Simulation summary

Formula  Space group  Case  Theory  Result
low-pressure magnesium boron nitride  -  biaxially strained by -0.75% in the (0001) plane  HSE06  lowest optical phonon frequency at Γ (imaginary shown as negative) 54.71 1/cm
BaAg2In3  Cmcm  -  r2SCAN  product of resistivity and electron mean free path along the least favourable axis 72.8 ×10⁻¹⁶ Ω m²
Sr3PoSe2  P-3m1  -  HSE06  computed band gap 2.12 eV
triclinic rubidium niobate  -  temp. 300 K  r2SCAN  grain-interior phonon thermal conductivity parallel to a at 100 nm grain size 1.2 W/mK; lattice thermal conductivity κ_L of an individual 100 nm crystallite along the b axis 0.53 W/mK; phonon thermal conductivity in the c direction inside one 100 nm grain 0.45 W/mK